We ran band alignment (HSE06, as a correction to r2SCAN) on a (010)-oriented surface of Na2CaTeBr2 (space group No. 72) (against: InP) (remark: from the mean of two faces 0.6 eV apart) and found that its HSE06 conduction band offset relative to InP is 2.53 eV, its HSE06 hole injection barrier from InP is -0.45 eV and its barrier height min(Φ_e, Φ_h) from InP at the HSE06 level is -0.45 eV.